Formula	Space group	Case	Functional	Remark	Result
orthorhombic Sr2Au3Sn4Ge	C222	point defect Pt_{Au} (5-fold site), 1 of 9 replaced	DFT (r2SCAN)	-	substitution energy -0.88 eV
orthorhombic Ba2MgBi2	Cmc21	-	r2SCAN shifted to the HSE06 gap with spin–orbit coupling	-	theoretical onset above band gap 0.18 eV; onset of direct absorption at 10 per μm 1.57 eV; direct absorption at 589 nm 31 per μm; efficiency of an ideal solar cell 0.5 μm thick by direct absorption 14.5 %
CaNiPN	-	(100) slab, approximately 7 Å thick, indexed in the unit cell of the ordered structure	hybrid DFT (HSE06)	-	theoretical band gap 0.00 eV
tetragonal NaCa3Mn8Si8	P4/mmm	-	DFT (r2SCAN)	-	formation energy -0.40 eV per atom
Ta2Cr4Zn3C3	C2/c	-	DFT (r2SCAN)	-	states at Fermi level with spin-orbit coupling 0.24 per eV per atom; cohesive energy with spin-orbit coupling 4.89 eV/atom
hexagonal CaPd2Ag3	P6/mmm	-	DFT (r2SCAN)	-	interband ε2 (0.5 eV) 47; interband ε2 (0.75 eV) 42; interband ε2 (1 eV) 20; interband ε2 (1.25 eV) 16; interband ε2 (1.5 eV) 12; interband ε2 (2 eV) 8.6
BaNiSi3	Cmcm	-	DFT (r2SCAN)	-	shear modulus 51.7 GPa; Young's modulus 127 GPa; Poisson ratio 0.23; density 5.00 g/cm³; hydrostatic bulk modulus 79.0 GPa; universal anisotropy index 0.67
interface between Ni and c-BN (110)	-	-	DFT (r2SCAN)	-	interface energy 3.76 J/m²
monoclinic Sc5S6	C2/m	-	DFT (r2SCAN)	-	mean Bader charge (Sc) 1.73 e; mean Bader charge (S) -1.44 e
L12 TaIr3	-	(Ir_Ta + Ta_Ir) defect complex, charge: 0	DFT (r2SCAN)	-	energy to exchange two nearby atoms 4.02 eV
CaSnF6	R-3	-	DFT (r2SCAN)	-	electron Frohlich coupling 4.57; electron polaron binding 234 meV; electron polaron mass 2.4 m_e; hole Frohlich coupling 18.7; mean longitudinal polar phonon 48 meV
orthorhombic Sr3SiC2O4	Pnma	-	DFT (r2SCAN)	-	magnetic moment 0.00 μB per atom
tetragonal ordered ZnSn0.5Si0.5N2	I-4	conduction electrons	HSE06 with spin–orbit coupling	-	Seebeck coefficient at 300 K (doping 1e+18 per cm³) -309 μV/K; Seebeck coefficient at 300 K (doping 1e+19 per cm³) -132 μV/K; Seebeck coefficient at 300 K (doping 1e+20 per cm³) -36 μV/K
monoclinic Sr2PbO4	P21/m	-	DFT-PBEsol	without LO-TO splitting	highest zone-center phonon 631 cm⁻¹
Tl2CdSnTe4	I-42m	electrons	r2SCAN with spin–orbit coupling	The undoped crystal's own electrons and holes change the coefficient by 10 μV/K or more up to 10¹⁸ per cm³ at 600 K and up to 10¹⁹ at 900 K, and the second set's often at heavier doping and lower temperature too. Those values hang on the gap, and on giving electrons and holes the same relaxation time. r2SCAN usually makes a gap too narrow. HSE06 gives these bands a gap of 0.68 eV	highest power factor over relaxation time (with a coefficient of at least 100 microvolt per K, 300 K) 11 ×10¹⁰ W/(m K² s)
cubic VFeCoGa	F-43m	[001] axis strained by +1.6%, remaining dimensions unchanged	MS1	-	theoretical band gap 0.00 eV
bixbyite Sc2O3	-	Al_{Sc}-H_{i} associate	hybrid DFT (HSE06)	Al_Sc–H_i(-1) is lower with its parts further apart	metastable transition level above valence band (0/-1) 2.26 eV; metastable transition level below conduction band (0/-1) 3.43 eV
orthorhombic ordered Ga0.75Al0.25P0.5Sb0.5	Cmm2	[001] axis strained by +4.5%, remaining dimensions unchanged	DFT-PBEsol	-	lowest optical phonon at the zone centre (negative if imaginary) 64.45 cm⁻¹
Ba4Ir3O10	Cmce	-	DFT (r2SCAN)	-	density 8.41 g/cm³; energy above competing phases -7 meV/atom; cohesive energy 5.38 eV/atom; states at Fermi level 0.07 per eV per atom
tetragonal GdNpO4	P4/mmm	-	r2SCAN+U	-	mean Bader basin volume (Gd) 13.6 Å³; mean Bader basin volume (Np) 14.5 Å³; mean Bader basin volume (O) 12.3 Å³
C4H14O8P2Zn	C2/c	-	hybrid DFT (HSE06)	-	theoretical band gap 7.18 eV
Fm-3m Au(100) on Pna21 BiInO3(110)	-	-	r2SCAN+rVV10	-	shortest distance across 2.26 Å; interface dipole 1.03 eV
orthorhombic BaAsF5	Pbcm	-	r2SCAN shifted to the HSE06 gap	-	refractive index at long wavelengths 1.57; electronic permittivity 2.46; refractive index at 589 nm 1.58; birefringence at long wavelengths 0.050; birefringence at 589 nm 0.052; Abbe number 53
tetragonal BiFeO4	I41md	-	r2SCAN+U	-	rms displacement at 298 K (Bi, c) 0.060 Å; rms displacement at 298 K (Bi, perpendicular to c) 0.063 Å; rms displacement at 298 K (Fe, c) 0.065 Å; rms displacement at 298 K (Fe, perpendicular to c) 0.075 Å; rms displacement at 298 K (O, c) 0.075 Å; rms displacement at 298 K (O, perpendicular to c) 0.089 Å
monoclinic MnV2S4	C2/m	-	DFT (r2SCAN)	-	electrons per atom (filled shells, Mn 3d) 5.3; band centre from the valence band top (filled shells, Mn 3d) -3.18 eV; electrons per atom (filled shells, V 3d) 3.7; band centre from the valence band top (filled shells, V 3d) -2.29 eV; electrons per atom (filled shells, S 3p) 4.8; band centre from the valence band top (filled shells, S 3p) -3.80 eV
TiGeSi	F222	-	DFT (r2SCAN)	-	phonon-limited resistivity at 300 K 13.7 μΩ cm
orthorhombic NiVSe3	Ama2	-	r2SCAN+rVV10	-	magnetic moment 0.00 μB per atom
FeNi2	I41/amd	(101) surface, 10.3 Å film	DFT (r2SCAN)	-	mean distance to the nearest neighbour 2.424 Å; distance between the film's outermost nuclei 9.844 Å; shortest distance between two atoms 2.353 Å
hexagonal Mn3Pt	P63/mmc	-	DFT (r2SCAN)	-	quadrupole coupling size (Mn) 12.5 MHz; highest NQR line (Mn) 3.51 MHz
Cs2Mg3SnP4	Cm	-	DFT (r2SCAN)	-	formation energy -0.66 eV per atom
tetragonal Ba2AuZn3Al4	P-4m2	-	DFT (r2SCAN)	-	nearest neighbours (Au–Al) 2.61 Å; nearest neighbours (Zn–Al) 2.61 Å; nearest neighbours (Ba–Zn) 3.47 Å
Rb2VBr2Cl4	I4/mmm	-	hybrid DFT (HSE06)	-	theoretical band gap 1.91 eV